Computed values

* filled skutterudite EuRu4Sb12: DFT-PBE spin moment of Eu 6.81 μB